Computed values

RbMgAsBrCl5 (P1) by r2SCAN+SOC => energy of mixing ΔE_mix (reference states: RbMgAsCl6 and RbMgAsBr6, both in space group P312) -1.098 meV per atom